Calculated properties

tetragonal IrVTi₂ [P4/mmm]
functional: DFT-r2SCAN
conventional cell volume: 60.12 Å³
number of formula units Z: 1

orthorhombic Co₇Sm₂AsP₃ [Pmn2₁]
functional: DFT-PBE
conventional cell volume: 354.1 Å³
number of atoms in the cell: 26

trigonal SnHgSe [P3m1]
functional: DFT-r2SCAN
conventional cell volume: 87.38 Å³
number of atoms in the cell: 3

rhombohedral PtNiF₆ [R3̄]
functional: r²SCAN+U
conventional cell volume (hexagonal axes): 287.0 Å³
number of atoms in the cell: 24